DFT results

Compound, Symmetry, Case, Theory, Remark, Result
silver zinc indium sulfide (Ag2ZnIn2S5), Cm, aluminum substitutional on zinc (Al_{Zn}), r2SCAN with HSE06 band edges, -, (+/0) defect level above the top of the valence band 1.22 eV; donor ionization energy (+/0) 0.02 eV
huntite-type NdGa3(BO3)4, -, "nitrogen substitutional on oxygen (N_{O}), 9e site (0.59, 0, 0.5)", DD-RSH-CAM, 4f levels left out, acceptor ionization energy (0/-) 3.76 eV; (0/-) defect level below the bottom of the conduction band 4.77 eV
smithsonite (ZnCO3), R-3c, lithium substitutional on zinc (Li_{Zn}), DD-RSH-CAM, further charges may be stable, acceptor ionization energy (0/-) 1.78 eV; (0/-) defect level below the bottom of the conduction band 6.42 eV
Sm3Au3Bi4, I-43d, Sm vacancy, r2SCAN+rVV10 with HSE06 band edges, 4f levels left out, acceptor ionization energy (0/-) 0.15 eV; (0/-) defect level below the bottom of the conduction band 0.62 eV; (-/3-) defect level above the top of the valence band 0.31 eV; (-/3-) defect level below the bottom of the conduction band 0.46 eV